{"compound": "ZnSnF6 (zinc hexafluorostannate)", "space_group": "R-3", "system": "interstitial zinc (Zn_i)", "method": "r²SCAN with HSE06 band edges", "remark": "further charges may be stable", "E(0/2+) - E_VBM [eV]": 4.78, "E_CBM - E(0/2+) [eV]": 1.58}
{"compound": "Co3PdNi2", "space_group": "P4/mmm", "method": "HSE06 hybrid DFT", "remark": "doubtful: it includes the strain energy of another functional's geometry", "E_f [eV atom⁻¹]": -0.11}
{"compound": "FeAs2O6", "space_group": "P-31m", "method": "r²SCAN+U", "maximum on-site magnetic moment [μB]": 3.55, "saturation magnetic polarisation J_s [T]": 0.00, "energy advantage of parallel spin alignment over the best alternative arrangement [meV per magnetic atom]": -4}
{"compound": "La2MgAl intermetallic", "space_group": "P4/mmm", "method": "r2SCAN meta-GGA", "wavelength at the reflectance minimum [nm]": 480, "dip reflectivity R_dip [%]": 57}